First-principles data

When C14 GdRu2 is calculated with rVV10, the unit cell volume (Z = 4) is 221.9 Å³ and the volume per atom is 18.49 Å³.
We ran r²SCAN on AsGeRb (space group #156) and found that its unit cell volume is 87.37 Å³ and its number of atoms in the cell is 3.
We ran LDA on Al2Mo (space group #123) and found that its unit cell volume is 54.78 Å³ and its number of atoms in the cell is 3.
When Al24B7N32Ni (space group #1) is calculated with r²SCAN, the unit cell volume is 623.4 Å³, the number of atoms in the cell is 64 and the volume per atom is 9.740 Å³.
When Cd2Na6O7Rb4 (space group #148) is calculated with r²SCAN, the unit cell volume (hexagonal axes) is 1139 Å³ and the number of atoms in the cell is 57.
When CaSiN2 (space group Cmce) is calculated with r2SCANh, the unit cell volume (32 atoms) is 399.7 Å³.
When Ge2HfNi (space group #31) is calculated with PBEsol, the unit cell volume (8 atoms) is 125.6 Å³ and the volume per atom is 15.70 Å³.
When CuGaSb2 (space group Pca21) is calculated with r2SCAN+rVV10, the unit cell volume is 373.9 Å³ and the number of atoms in the cell is 16.
When KPt2S3 (space group #166) is calculated with r2SCAN+rVV10, the unit cell volume (hexagonal axes) is 810.0 Å³, the number of atoms in the cell is 36 and the volume per atom is 22.50 Å³.
When CdO6RuSr2 (space group #12) is calculated with HSE06, the unit cell volume (Z = 2) is 267.7 Å³.
When Cd4Mg3Se7 (space group #160) is calculated with HSE06, the unit cell volume (hexagonal axes, 42 atoms) is 1171 Å³ and the volume per atom is 27.88 Å³.
When CoTa2F12·2H2O (space group P-1) is calculated with r2SCAN+rVV10, the unit cell volume is 256.6 Å³, the number of formula units Z is 1 and the volume per atom is 12.22 Å³.
When Se (space group R-3m) is calculated with vdW-DF-C09, the unit cell volume (hexagonal axes) is 140.2 Å³, the number of atoms in the cell is 6 and the volume per atom is 23.37 Å³.
When CePaSe3 (space group #62) is calculated with r2SCAN+rVV10, the unit cell volume (Z = 4) is 523.2 Å³.
When AlBaO6PbTa (space group #216) is calculated with r²SCAN, the unit cell volume (40 atoms) is 495.2 Å³ and the volume per atom is 12.38 Å³.
We ran BLYP on kagome-staircase nickel orthovanadate and found that its unit cell volume is 582.9 Å³ and its number of atoms in the cell is 52.
When Mg3Cu5 (space group Amm2) is calculated with EAM (force field), the unit cell volume is 253.3 Å³ and the number of atoms in the cell is 16.
When scheelite-type barium molybdate (space group #88) is calculated with PET-OMAD-S (machine-learned potential), the unit cell volume is 394.8 Å³ and the number of formula units Z is 4.
When ordered MgSe0.5S0.5 (space group #166) is calculated with HSE06, the unit cell volume (hexagonal axes) is 227.2 Å³ and the number of atoms in the cell is 12.
When Heusler GaMnRu2 (space group #225) is calculated with MS2, the unit cell volume is 206.7 Å³ and the number of formula units Z is 4.
We ran B3LYP on Cu2GeO3 (space group #9) and found that its unit cell volume is 322.3 Å³ and its number of formula units Z is 4.
When RbBi2 (space group Fd-3m) is calculated with RPBE, the unit cell volume is 960.7 Å³ and the number of atoms in the cell is 24.
We ran r²SCAN on ordered ZnSe0.25S0.75 (space group #160) and found that its unit cell volume (hexagonal axes) is 487.9 Å³ and its number of atoms in the cell is 24.
When Br6Mg2V (space group #12) is calculated with r2SCAN+D3(BJ), the unit cell volume (Z = 2) is 470.3 Å³.